Simulation summary

Crystal; Space group; Functional; Result
Pt2RhSn3Y3; P-62m, No. 189; DFT (r2SCAN); "elastic stiffness constant C11 190 GPa; elastic stiffness constant C12 66.2 GPa; elastic stiffness constant C13 108 GPa; elastic stiffness constant C33 125 GPa; elastic stiffness constant C44 66.8 GPa"
Au2InSr2; C2/c, No. 15; DFT (r2SCAN); elastic stiffness constant C46 2.4 GPa